tetragonal Ca1 Cl2 Cs2 I2 [I4/mmm] by PET-MAD-S 1.6 (machine-learned potential) (remark: doubtful: the cell and its end members may not have kept one structure) => energy relative to the composition-weighted average of Cs2CaI4 and Cs2CaCl4 in their I4/mmm forms 77.73 meV per atom